DFT results

formula, space group, theory, computed excess of the least direct gap over the band gap in TASK [eV]
HgGa2Si6Se2, No. 166, TASK, 0.40